Computed values

## MoWO6 [P4mm]
PET-MAD-S 1.6 (machine-learned potential) results
conventional cell volume: 112.5 Å³
number of atoms in the cell: 8

## hexagonal SrCdSi [P6₃/mmc]
BEEF-vdW results
unit cell volume (Z = 2): 163.4 Å³

## ScMn5 [F-43m]
PBEsol results
remark: not the ground state
unit cell volume (Z = 4): 294.1 Å³

## Pd2MnIn [Fm-3m]
r²SCAN results
unit cell volume (Z = 4): 259.2 Å³